According to r2SCAN meta-GGA, vanadium aluminum oxide (VAlO3) (space group Pnma) has a magnetic moment of 2.0 μB per formula unit. At the PBE+U level, BaGdAuSi3 (space group Fddd) (remark: another spin order may be lower) shows a total magnetic moment per formula unit of 7.51 μ_B. At the r2SCAN meta-GGA level, iron cobalt arsenide (Fe3CoAs8) (space group P2/m) shows a total spin moment per formula unit of 0.00 μB. At the SCAN level, molybdenum iron boride (space group P4/mbm) (remark: other calculations of this phase find no net moment) shows a total magnetic moment per formula unit of 2.27 μB. According to r2SCAN meta-GGA, Sc4AuIn3 intermetallic (space group P4/mmm) has a total magnetic moment of 0.00 μB/formula unit. According to r2SCAN meta-GGA, Sc2PN (space group P63/mmc) has a magnetic moment of 0.00 μB/formula unit. According to DFT (PBEsol), ZrTc2 intermetallic (space group P63/mmc) has a total spin moment of 0.00 μB per formula unit. At the r2SCAN meta-GGA level, Cu3Ta2O8 (space group P-1) (remark: not the ground state) shows a total magnetic moment per formula unit of 3.00 μ_B. At the r2SCAN+rVV10 level, Mo3VS5Se3 (space group P3m1) (remark: another spin order may be lower) shows a total spin moment of 0.93 μB/formula unit. At the SCAN+rVV10 level, Cd4FeOTe2Se2 (space group C2) (remark: another spin order may be lower) shows a magnetic moment per formula unit of 4.01 μB. According to r2SCAN+rVV10, magnesium zinc telluride (Mg4ZnTe5) (space group R3m) has a total magnetic moment of 0.00 μB per formula unit. At the rVV10 level, Li2ReBr6 (space group P-31m) (remark: not the ground state) shows a total magnetization of 3.00 μB per formula unit. According to rSCAN, hafnium zirconium vanadium oxide (Hf2ZrVO8) (space group Pmm2) (remark: another spin order may be lower) has a total spin moment per formula unit of 1.00 μB. At the r2SCAN+rVV10 level, strontium zirconium chloride (Sr2ZrCl8) (space group C2/c) shows a magnetic moment per formula unit of 0.00 μB. At the DFT (PBEsol) level, Fe3AuNi8 intermetallic (space group Pmmm) (remark: doubtful; another spin order may be lower) shows a total spin moment of 13.96 μB per formula unit. At the r2SCAN meta-GGA level, thulium nickel silicide (TmNi6Si4) (space group P-6m2) (remark: 4f moments left out) shows a net magnetic moment of 0.00 μB per formula unit. At the r2SCAN+rVV10 level, CsAgSiCl6 (space group P21) shows a net moment per formula unit of 0.00 μB. According to r2SCAN meta-GGA, RuCo intermetallic (space group R-3m) (remark: not the ground state) has a net magnetic moment of 2.81 μB per formula unit. At the r2SCAN meta-GGA level, Cs2PbSn intermetallic (space group C2/c) shows a total magnetic moment per formula unit of 0.00 μB. According to r2SCAN meta-GGA, titanium molybdenum hydride (TiMoH3) (space group Cmme) (remark: the magnetic order is undecided) has a magnetic moment of 0.21 μB/formula unit. According to PBE+U, manganese(II) oxide (space group I-4m2) has a magnetic moment of 0.00 μB per formula unit. According to r2SCAN meta-GGA, barium scandium germanide (BaScGe) (space group P4/nmm) has a magnetic moment per formula unit of 0.84 μB. At the r2SCAN+rVV10 level, B2CN2 (space group R3m) shows a magnetic moment of 0.00 μB/formula unit. At the HSEsol level, tungsten rhenium selenide (WReSe4) (space group P-6m2) (remark: another spin order may be lower) shows a net magnetic moment of 1.00 μB/formula unit. According to r2SCAN meta-GGA, Sc2Si2Se (space group P-6m2) has a net magnetic moment of 0.00 μB per formula unit. According to r2SCAN meta-GGA, palladium carbide (Pd3C2) (space group C2/m) has a total magnetization of 0.00 μB per formula unit. According to vdW-DF3-opt2, A15 V3Sn has a magnetic moment per formula unit of 0.00 μB. According to r2SCAN+U, francium nickel palladium fluoride (Fr2NiPdF6) (space group P4/mmm) has a magnetic moment of 0.00 μB/formula unit. At the r2SCAN meta-GGA level, CaNiAsH (space group P3m1) shows a net moment per formula unit of 0.00 μB. According to r2SCAN meta-GGA, In8W7Se14S8 (space group P-6) has a magnetic moment of 0.00 μB per formula unit. According to r2SCAN meta-GGA, gallium hafnium tantalum nitride (Ga2HfTaN5) (space group Pm) has a net magnetic moment of 0.00 μB per formula unit. At the r2SCAN meta-GGA level, La3Ru2In3 intermetallic (space group C2/m) shows a total spin moment per formula unit of 0.00 μB.